Calculated properties

GaAgSSe (P$\bar{6}$m2, #187) by PBE+D3(BJ) => volume of the conventional unit cell (Z = 2) 189.0 Å³
BaMn2SnO6 (P4/mmm) by PBEsol => cell volume V 113.1 Å³, number of atoms in the cell 10, volume per atom 11.31 Å³
NbMoCo2Si2 (Pmn21) by r2SCAN => unit cell volume (Z = 2) 153.1 Å³
Hg2MoO4·H2O (C2/c) by r2SCAN+rVV10 => unit cell volume 593.6 Å³, number of formula units Z 4
LiAg3PbTiO6 (C2) by r2SCAN => unit cell volume 324.2 Å³, number of formula units Z 2, volume per atom 13.51 Å³
Ni$_2$IrGe$_4$ (R$\bar{3}$m, #166) by LDA => unit cell volume (hexagonal axes) 310.0 Å³, number of formula units Z 3
SnSi$_3$O$_8$ (Immm, #71) by r2SCAN => conventional cell volume (24 atoms) 212.5 Å³
Ti$_3$NbSi$_4$ (Pmmm, #47) by PET-OMAD-S (machine-learned potential) => volume of the unit cell (8 atoms) 116.4 Å³
GaZn$_4$Pt$_2$Si (P$\bar{6}$m2, #187) by PET-OMAD-S (machine-learned potential) => conventional cell volume 121.3 Å³, number of atoms in the cell 8
Ru$_4$Ni (I4/mmm, #139) by PET-OMat-S (machine-learned potential) => conventional cell volume 133.0 Å³, number of atoms in the cell 10, volume per atom 13.30 Å³
GaIn$_3$O$_6$ (R3, #146) by PBEsol => volume of the conventional unit cell (hexagonal axes) 358.4 Å³, number of formula units Z 3
Ni$_2$ScSi (P6$_3$/mmc, #194) by r2SCAN => cell volume 108.8 Å³, number of formula units Z 2, volume per atom 13.60 Å³
Au2Pb5 (R-3m) by PBEsol => unit-cell volume (hexagonal axes, 21 atoms) 596.6 Å³
Al$_2$YSc$_2$N$_5$ (R$\bar{3}$m, #166) by PBEsol => unit cell volume (hexagonal axes, 30 atoms) 318.8 Å³
C14H16Cl2N2O6 (P-1) by r2SCAN+D4 => unit cell volume 380.1 Å³, number of atoms in the cell 40, volume per atom 9.501 Å³
Sr3ZrSe5 (P21/c) by r2SCAN => cell volume (Z = 4) 1048 Å³
Mo$_2$CrInO$_8$ (P$\bar{3}$m1, #164) by r2SCAN+U => cell volume V 200.3 Å³, number of atoms in the cell 12
Mg2GeO4 (I4/mmm) by HSE06 => volume of the unit cell (14 atoms) 142.9 Å³, volume per atom 10.21 Å³
W$_2$HfSi$_6$ (C222, #21) by AM05 => unit cell volume (18 atoms) 251.1 Å³, volume per atom 13.95 Å³
Zn$_2$NiSc$_3$ (P$\bar{3}$m1, #164) by PBEsol => unit-cell volume (6 atoms) 102.2 Å³
Li2TcI6 (R-3) by r2SCAN+rVV10 => unit cell volume (hexagonal axes, Z = 3) 870.2 Å³, volume per atom 32.23 Å³
Au (Fm-3m) by LDA => cell volume 67.08 Å³, number of atoms in the cell 4, volume per atom 16.77 Å³
Ga$_{10}$Mg$_3$As$_{12}$ (P3m1, #156) by r2SCAN => unit cell volume (Z = 1) 574.2 Å³
CdHg2ZnS4 (Cm) by MACE-MPA-0 (machine-learned potential) => unit-cell volume (16 atoms) 400.0 Å³
Ru$_2$CaBSi$_2$ (P4/mmm, #123) by r2SCAN => volume of the unit cell 89.70 Å³, number of formula units Z 1
chalcopyrite SnZnAs$_2$ by HSE06 => unit-cell volume (16 atoms) 408.2 Å³
Ni$_4$ZrMg (F$\bar{4}$3m, #216) by EAM (force field) => unit cell volume 333.6 Å³, number of formula units Z 4
pyrite-type RhTe$_2$ by PBE => unit cell volume 278.2 Å³, number of atoms in the cell 12, volume per atom 23.18 Å³
NbZn2Ag (P4/mmm) by PBEsol => unit cell volume 61.36 Å³, number of formula units Z 1
H$_{10}$O$_8$Se (P$\bar{4}$2$_1$c, #114) by r2SCAN+rVV10 => volume of the unit cell 356.1 Å³, number of formula units Z 2
Li$_2$Ge$_2$S$_5$ (Imm2, #44) by r2SCAN+rVV10 => volume of the unit cell (18 atoms) 376.4 Å³, volume per atom 20.91 Å³
YB$_2$ (Cmcm, #63) by HSE06 => volume of the conventional unit cell 167.1 Å³, number of atoms in the cell 12, volume per atom 13.92 Å³